| formula | symmetry | functional | mean linear thermal expansion at 300 K by r2SCAN [10⁻⁶/K] | mean linear thermal expansion from 300 to 1000 K by r2SCAN [10⁻⁶/K] | mean Grüneisen parameter at 300 K by r2SCAN | thermal pressure coefficient at 300 K by r2SCAN [MPa/K] |
|---|---|---|---|---|---|---|
| scandium arsenate | Cmmm | r²SCAN, quasi-harmonic to first order | 6.1 | 7.7 | 1.25 | 3.50 |